Calculated properties

At the DFT-r2SCAN level, half-Heusler AsLiMg shows a powder d_eff of 13.8 pm/V, a largest second-harmonic generation d coefficient for all-parallel polarisations of 18.8 pm/V, an index of refraction (n) of 2.61 and a Miller's delta of 0.070 pm/V.
According to DFT-r2SCAN, tetragonal AsInS₄ (#82) has a powder d_eff of 31.9 pm/V, a largest second-harmonic generation d coefficient for all-parallel polarisations of 43.6 pm/V and a Miller's delta of 0.347 pm/V.